Computed values

Crystal & Symmetry & Case & Method & Remark & Average electron velocity over the first 50 nm at 100 kV/cm [10⁷ cm/s] & μe along the field (Monte Carlo) [cm²/(V s)] \\
\hline
monoclinic InGaSe₃ & Cc, no. 9 & bands: hse06, direction: fastest, kelvin: 300, field: 100, length: 50 & ensemble Monte Carlo (on r²SCAN's valleys corrected by HSE06) & - & 3.05 & 610 \\
orthorhombic CdAsP & I2₁2₁2₁, no. 24 & bands: hse06, direction: fastest, kelvin: 300, field: 100, length: 50, height: 0.3 & ensemble Monte Carlo (on r²SCAN's valleys corrected by HSE06, with an input set by hand) & with an input chosen by hand & 1.88 & 610 \\